Computed values

Task: estimate the r²SCAN+rVV10 result for Lu2SnTe4 (space group C2/m).
Answer: conventional cell volume (Z = 6) 1397 Å³

Q: What does SevenNet-0 (machine-learned potential) give for In3N2P (space group P3m1)?
A: The unit cell volume is 229.3 Å³, the number of atoms in the cell is 12 and the volume per atom is 19.11 Å³.

Q: What does r²SCAN+U give for K3Ag2NpCl9 (space group P-3m1)?
A: The volume of the conventional unit cell (15 atoms) is 454.9 Å³ and the volume per atom is 30.33 Å³.

Task: estimate the r2SCAN result for GeTiO3 (space group P4mm).
Answer: unit cell volume (5 atoms) 62.98 Å³

Q: What does PET-OMat-S+D3(BJ) (machine-learned potential) give for LiNbO3-type ZnGeO3?
A: The conventional cell volume (hexagonal axes) is 292.6 Å³, the number of formula units Z is 6 and the volume per atom is 9.754 Å³.

Task: estimate the r2SCAN result for BaPbHfNbO6 (space group P42/mmc).
Answer: volume of the unit cell (20 atoms) 277.8 Å³

Q: What does r²SCAN+rVV10 give for YBi2S4Cl (space group C2/m)?
A: The conventional cell volume (16 atoms) is 386.7 Å³.

Task: estimate the LDA result for AlInSe3 (space group R3m).
Answer: cell volume V (hexagonal axes, Z = 3) 355.9 Å³

Q: What does r2SCAN give for BaPbTi2O6 (space group I4mm)?
A: The cell volume is 260.8 Å³ and the number of formula units Z is 2.

Task: estimate the LDA result for CaZn2AsBi (space group P3m1).
Answer: volume of the conventional unit cell 113.3 Å³ and number of formula units Z 1

Task: estimate the TM result for NaAuS2 (space group C2/m).
Answer: volume of the conventional unit cell 176.8 Å³, number of formula units Z 2 and volume per atom 22.10 Å³

Task: estimate the optB88-vdW result for Sn2CGe (space group P-4m2).
Answer: cell volume (Z = 2) 183.8 Å³

Q: What does r2SCAN give for RbNaZn3O4 (space group Cm)?
A: The volume of the conventional unit cell (Z = 2) is 246.4 Å³.

Task: estimate the PBE+D3(BJ) result for WMo2VS8 (space group P-6m2).
Answer: cell volume V (Z = 1) 205.2 Å³

Q: What does MACE-MPA-0 (machine-learned potential) give for NiCuSn2 (space group P-3m1)?
A: The volume of the unit cell is 73.50 Å³ and the number of atoms in the cell is 4.

Q: What does PBE give for YbIn3 (space group Pm-3m)?
A: The unit cell volume is 101.7 Å³ and the number of atoms in the cell is 4.

Task: estimate the r2SCAN result for Na3Y(BO3)2 (space group P21/c).
Answer: conventional cell volume 580.3 Å³, number of formula units Z 4 and volume per atom 12.09 Å³

Task: estimate the HSE06 result for tetragonal PdS.
Answer: unit cell volume (Z = 8) 274.7 Å³ and volume per atom 17.17 Å³

Q: What does r2SCAN give for CaGaSn (space group P63/mmc)?
A: The cell volume V is 306.8 Å³ and the number of formula units Z is 4.

Task: estimate the r2SCAN result for Mg4HgSe5 (space group I4/mmm).
Answer: unit-cell volume 426.0 Å³ and number of atoms in the cell 20

Task: estimate the vdW-DF3-opt2 result for MgAl2SbAsSe4 (space group P3m1).
Answer: unit cell volume 230.2 Å³ and number of formula units Z 1

Task: estimate the SevenNet-l3i5 (machine-learned potential) result for Ru2RhNi2Pt5 (space group R-3m).
Answer: unit-cell volume (hexagonal axes) 434.7 Å³ and number of formula units Z 3

Q: What does PBEsol give for Ba2ZrTiO6 (space group P4mm)?
A: The volume of the unit cell is 137.0 Å³ and the number of formula units Z is 1.

Task: estimate the r2SCAN result for Ti6PdAu (space group Pm-3).
Answer: volume of the conventional unit cell (8 atoms) 130.4 Å³